r2SCAN run on intermetallic U2Ir2Sn(100) slab in P4/mbm, terminated by a half layer of Sn over Ir finished: magnetization integrated within the sphere around each topmost U atom = 1.94 μB